DFT results

UYbSi2O7 in C2, no. 5 was studied in r²SCAN+U, where its local magnetic moment on Yb equals -0.44 μB and its local magnetic moment on U equals 2.04 μB. Within r²SCAN+rVV10, PaMnNaSe4 in Imma, no. 74 is found to have an energy separation to the next valence band of the same spin of 0.00 eV. Within DFT (PBEsol), NiPtZr2Ge2 in R3m, no. 160 is found to have a C13 of 101.1 GPa, a C33 of 263.9 GPa, a C44 of 71.06 GPa, a Poisson's ratio (Voigt–Reuss–Hill average) of 0.298, a v_L (polycrystal) of 5.273 km s⁻¹ and a speed of sound (shear waves, polycrystal) of 2.830 km s⁻¹. Zn3Ni12Cr in P4/mmm, no. 123 was studied in r2SCAN meta-GGA, where its 3d orbital population per Cr atom (occupied states) equals 5.1, its barycentre of the filled part of the Cr 3d band referenced to the Fermi energy equals -2.59 eV, its 3d orbital population per Ni atom (occupied states) equals 8.9, its barycentre of the filled part of the Ni 3d band referenced to the Fermi energy equals -1.98 eV, its 3d orbital population per Zn atom (occupied states) equals 10 and its barycentre of the filled part of the Zn 3d band referenced to the Fermi energy equals -7.26 eV.